{"compound": "Ta2La2O5Se2", "space_group": "I4/mmm, No. 139", "method": "r2SCAN meta-GGA", "hull distance [meV atom⁻¹]": 125, "atomization energy per atom [eV per atom]": 6.72, "density of states at the Fermi energy [per eV per atom]": 0.28, "band-structure Sommerfeld coefficient γ_band [mJ/(mol K²)]": 7.4, "theoretical density [g cm⁻³]": 7.44, "ΔH_f (incl. SOC) [eV per atom]": -2.813}
{"compound": "Cs2CdZnSb2", "space_group": "Ibam", "method": "r²SCAN+rVV10", "hull distance [meV atom⁻¹]": 27, "atomization energy per atom [eV per atom]": 2.19, "density of states at the Fermi energy [per eV per atom]": 0.12, "band-structure Sommerfeld coefficient γ_band [mJ/(mol K²)]": 1.68, "theoretical density [g cm⁻³]": 5.58, "ΔH_f (incl. SOC) [eV per atom]": -0.493}
{"compound": "Au3Pt2Pd6", "space_group": "P-1, No. 2", "method": "r2SCAN meta-GGA", "hull distance [meV atom⁻¹]": 46, "atomization energy per atom [eV per atom]": 4.23, "density of states at the Fermi energy [per eV per atom]": 1.00, "band-structure Sommerfeld coefficient γ_band [mJ/(mol K²)]": 26.0, "theoretical density [g cm⁻³]": 15.6, "ΔH_f (incl. SOC) [eV per atom]": -0.042}
{"compound": "AuPt3Sr2Ge4", "space_group": "P-4m2, No. 115", "method": "r2SCAN meta-GGA", "hull distance [meV atom⁻¹]": 6, "atomization energy per atom [eV per atom]": 4.73, "density of states at the Fermi energy [per eV per atom]": 0.40, "band-structure Sommerfeld coefficient γ_band [mJ/(mol K²)]": 9.5, "theoretical density [g cm⁻³]": 10.33, "ΔH_f (incl. SOC) [eV per atom]": -0.758}